r2SCAN predicts that Cu17Te3S10 (C2) has a unit cell volume of 1048 Å³, a number of atoms in the cell of 60 and a volume per atom of 17.47 Å³.
r²SCAN+U predicts that monoclinic KNiOs2O8 (#12) has a unit cell volume (Z = 2) of 328.8 Å³.